Calculated properties

At the RPA+ on HSE06's orbitals level, Vac_Si-mediated N_Si diffusion in 4H-silicon carbide (2- charge state, unpaired electrons: 1) (remark: The program warned of gap_may_close and lost_moment; this method missed its lab check) shows a migration barrier (within the (0 0 1) plane) of 6.19 eV.